{"compound": "tetragonal Au1 Cu2 Hf3", "space_group": "#123", "method": "PBEsol", "cell volume V (6 atoms) [Å³]": 103.0, "volume per atom [Å³]": 17.17}